* delafossite LaCuO2: the Bethe-Salpeter equation for an X-ray absorption spectrum (on r2SCAN's bands) BSE absorption cross-section at the first O K-edge peak 2.21 Mb